DFT results

## BeAl2C2 [P-4m2, No. 115]
HSE06 with spin-orbit coupling results
excess of the least direct gap over the band gap by HSE06 with spin-orbit coupling: 0.20 eV
narrowing of HSE06's band gap by spin-orbit coupling: 0.01 eV